Calculated properties

Formula	Symmetry	System	Functional	Result
Pd₅Pt₃V₄	C2, monoclinic	+1.5% biaxial strain in the (001) plane	DFT-r2SCAN	unit cell dimension a 9.150 Å; length of lattice vector b 8.453 Å; c-axis lattice parameter 4.594 Å; crystal density 12.65 g/cm^3; average nearest-neighbor distance 2.656 Å; minimum first-shell coordination distance d_min of V 2.641 Å
GdPdSn2	P4/nmm	-	DFT-PBEsol	unit cell dimension a 4.411 Å; c-axis lattice parameter 9.275 Å; crystal density 9.221 g/cm^3; average nearest-neighbor distance 2.922 Å